According to HSE06 hybrid DFT, a substitutionally disordered alloy of CuAl(S₀.₇₅Se₀.₂₅)₂ (I-42d) has a calculated band gap with spin-orbit coupling of 2.89 eV and a calculated gap bowing of 0.23 eV. At the MACE-MPA-0+D3(BJ) (machine-learned potential) level, BeO (P42/mnm) (+4.5% uniaxial strain along [100], other dimensions held) shows an energy relative to the unstrained cell of 14.89 meV/atom and a uniaxial stress, positive in tension of 14.44 GPa. According to HSE06 hybrid DFT, C₁₄H₁₅NO₂ (P-1) has a calculated band gap of 3.68 eV. At the r2SCAN meta-GGA level, a (116) slab of Cu₂Mn (I4/mmm) shows a surface energy of 1.79 J/m². At the r2SCAN meta-GGA level, NbRh3 (Pm-3m) shows a bulk modulus of 274 GPa. At the r2SCAN+rVV10 level, hexagonal AuSn(10-10) on top of tetragonal MnO₂(100) shows a shortest distance across of 2.00 Å and an interface dipole of -2.73 eV. According to r2SCAN with HSE06 band edges, a BaCa electrode on a-SiO₂ (remark: a learned potential made the glass; doubtful) has a hole barrier of 6.40 eV. At the DFT (PBEsol) level, IrAsTe (Pmn2₁) (remark: doubtful: two programs disagree under PBEsol) shows an energy of formation of -0.42 eV per atom. According to DFT-LDA, BeMgSe₂ (I-42d) has a mean electronic relative permittivity of 5.569, a long-wavelength refractive index (mean over directions) of 2.360 and a birefringence (extraordinary less ordinary index) of -0.013. At the r2SCAN+rVV10 with HSE06 band edges level, the Hᵢ defect in AgYBaTe₃ (Cmcm) (remark: further charges may be stable) shows a transition level above valence band (+1/-1) of 0.62 eV and a transition level below conduction band (+1/-1) of 0.74 eV. According to r2SCAN meta-GGA, CuTi₃N (P6₃/mmc) (same cell size and shape as Ti₃AuN) has a mean distance to the nearest neighbour of 2.226 Å and a mean distance from the Cu site to its 12 nearest neighbours of 2.914 Å. According to r2SCAN meta-GGA, GaBa₂O₃Cl (P4/nmm) (same cell size and shape as Ba₂InO₃Cl) has a lowest optical phonon at the zone centre (negative if imaginary) of -167.3 cm⁻¹, a mean electronic relative permittivity of 3.957, a long-wavelength refractive index (mean over directions) of 1.989 and a birefringence (extraordinary less ordinary index) of -0.124. According to r2SCAN+U, Zn₂CeRbBr₈ (R-3) has a site moments (Ce) of 1.01 μB. At the r2SCAN+rVV10 level, Tl2Y2UTe6 (C2/m) shows a nearest neighbours (U–Te) of 3.07 Å, a nearest neighbours (Y–Te) of 3.08 Å and a nearest neighbours (Tl–Te) of 3.41 Å. At the rVV10 level, 1T-vanadium(IV) selenide (P-3m1) (-2% [0001] uniaxial strain) (remark: without LO-TO splitting) shows a top optical phonon of 305 cm⁻¹. According to HSE06 hybrid DFT, CaZrGeO5 (C2/c) has a calculated band gap of 5.67 eV. At the r2SCAN meta-GGA level, AlHgCdCuSe₄ (I-4) shows a bulk modulus of 60 GPa. At the r2SCAN+U+rVV10 level, Mn₂RbCs₂Cl₇ (I4/mmm) shows an energy above hull of 6 meV/atom and a density of 3.41 g/cm³. According to rev-vdW-DF2, rhombohedral boron nitride (ε_biax = +1% in the (0001) plane) has a lowest optical phonon at the zone centre (negative if imaginary) of 745.7 cm⁻¹. At the r2SCAN+U level, AlFeY₂O₆ (P2₁/c) shows a mean phonon frequency (Y) of 185 cm-1, a mean phonon frequency (Fe) of 265 cm-1, a mean phonon frequency (Al) of 413 cm-1 and a mean phonon frequency (O) of 441 cm-1. At the SevenNet-0 (machine-learned potential) level, Zn₂CdBeS₄ (R3m) shows a bulk modulus of 68 GPa. According to r2SCAN meta-GGA, ScCdLiCl₆ (P-31c) has an energy above hull of 23 meV/atom, a cohesive energy of 3.59 eV/atom and a density of 2.97 g/cm³. According to r2SCAN+U, MnYGeO₅ (P-1) (temp. 300 K) has a lattice thermal conductivity within one 100 nm grain (a) of 2.9 W/(m K), a lattice thermal conductivity within one 100 nm grain (b) of 3.3 W/(m K) and a lattice thermal conductivity within one 100 nm grain (c) of 3.1 W/(m K). According to r2SCAN meta-GGA, VFeCo4Ga2 (P4/mmm) has a shear modulus of 103 GPa and a Young's modulus of 263 GPa.